{"formula": "RuCu3Al4", "sg": "P4/mmm", "xc": "SOGGA", "volume of the unit cell [Å³]": 103.5, "number of formula units Z": 1}
{"formula": "Ba2TiNbO6", "sg": "P4/mmm", "xc": "PET-OMat-S (machine-learned potential)", "volume of the unit cell (Z = 1) [Å³]": 137.6}